Within r²SCAN+rVV10, CuFeI4 [I-4, tetragonal] is found to have a unit cell volume (Z = 2) of 416.4 Å³.
PbCdIn2Te4 [I222, orthorhombic] was studied in r²SCAN+rVV10, where its unit cell volume equals 490.9 Å³ and its number of formula units Z equals 2.
Cs3AcAs2O6 [P-3m1, trigonal] was studied in r2SCAN, where its unit cell volume (12 atoms) equals 272.2 Å³ and its volume per atom equals 22.68 Å³.
Within r2SCAN, 2H-germanium carbide is found to have a unit cell volume of 47.71 Å³ and a number of atoms in the cell of 4.
Within PBEsol, RuGe3O8 [Immm, orthorhombic] is found to have a unit cell volume (Z = 2) of 233.6 Å³ and a volume per atom of 9.734 Å³.
Ag3In3Bi2 [Pm, monoclinic] was studied in PBEsol, where its unit cell volume (Z = 1) equals 190.3 Å³ and its volume per atom equals 23.79 Å³.
Within vdW-DF-C09, CaAlLaGa [F-43m] is found to have a unit cell volume (16 atoms) of 411.0 Å³ and a volume per atom of 25.69 Å³.
K2Pd [P6/mmm, hexagonal] was studied in WC, where its unit cell volume equals 84.06 Å³, its number of formula units Z equals 1 and its volume per atom equals 28.02 Å³.
Within r2SCAN, Mg2AlSi2N5 [Cc, monoclinic] is found to have a unit cell volume (Z = 4) of 420.8 Å³.
Li10Hg2S7 [Fmm2, orthorhombic] was studied in LDA, where its unit cell volume equals 1261 Å³ and its number of atoms in the cell equals 76.
V2Co4PtGeSi4 [I4mm, tetragonal] was studied in PBEsol, where its unit cell volume (Z = 2) equals 278.4 Å³ and its volume per atom equals 11.60 Å³.
Within TM, LaTiN2 [P4/mmm, tetragonal] is found to have a unit cell volume (Z = 1) of 57.63 Å³ and a volume per atom of 14.41 Å³.
Within PBEsol, wurtzite aluminum nitride [P63mc, hexagonal] is found to have a unit cell volume of 41.92 Å³ and a number of formula units Z of 2.
KNa2AuO2 [Pnnm, orthorhombic] was studied in LDA, where its unit cell volume equals 201.8 Å³ and its number of formula units Z equals 2.
Within r2SCAN, Ti3Ta2NbMn6Ge5Si [Amm2] is found to have a unit cell volume of 542.5 Å³, a number of formula units Z of 2 and a volume per atom of 15.07 Å³.
Within r2SCAN, Be2CoO3 [Cc, monoclinic] is found to have a unit cell volume (24 atoms) of 196.8 Å³.
defect chalcopyrite ZnGa2Se4 [I-4] was studied in r²SCANh, where its unit cell volume (Z = 2) equals 337.8 Å³.
NaCoNbS3 [P21/m, monoclinic] was studied in r2SCAN, where its unit cell volume (12 atoms) equals 221.4 Å³ and its volume per atom equals 18.45 Å³.
In2ScPd3 [P4/mmm] was studied in PBEsol, where its unit cell volume (Z = 1) equals 103.4 Å³ and its volume per atom equals 17.24 Å³.
Within PBEsol, Sc3FeIn3Ge2 [P-62m, hexagonal] is found to have a unit cell volume of 170.0 Å³, a number of atoms in the cell of 9 and a volume per atom of 18.89 Å³.
Zr5TiSn2 [I4/mmm, tetragonal] was studied in LDA, where its unit cell volume equals 324.0 Å³, its number of formula units Z equals 2 and its volume per atom equals 20.25 Å³.
Sm6Hf3W4Ni [P63/mmc] was studied in PBE, where its unit cell volume equals 646.0 Å³ and its number of formula units Z equals 2.
Within PET-OMat-S (machine-learned potential), ordered NbAs0.4P0.6 [P-6m2, hexagonal] is found to have a unit cell volume (10 atoms) of 168.2 Å³.
AgCu2Sn [P4mm, tetragonal] was studied in PET-OMat-S (machine-learned potential), where its unit cell volume equals 66.72 Å³ and its number of formula units Z equals 1.